AgHg$_2$GaTe$_4$ in I-42m ((001) in-plane biaxial strain of -2.25%, no out-of-plane cell relaxation) was studied in PBEsol, where its energy relative to the unstrained cell equals 10.66 meV/atom and its mean in-plane stress, positive in tension equals -2.453 GPa.
YAlO$_3$ in Pnma (uniaxially strained by +2.4% along [100]) was studied in r²SCAN, where its energy relative to the unstrained cell equals 4.351 meV/atom and its uniaxial stress, positive in tension equals 5.670 GPa.